First-principles data

(CH3NH3)2HgBr4 in Cmce
functional: the Bethe-Salpeter equation (on r2SCAN's bands)
BSE-calculated electron–hole binding energy of the lowest-lying spin-singlet exciton: 0.767 eV
singlet–triplet exchange splitting of the lowest exciton: 389.0 meV
f_osc (first bright exciton, optimal polarization): 2.22 per nm³
total oscillator strength of the first bright excitonic transition: 0.74 per nm³
energy difference ΔE between the first non-dark singlet state and the lowest singlet state: 606 meV
energy of the first bright exciton relative to the lowest singlet exciton: 606 meV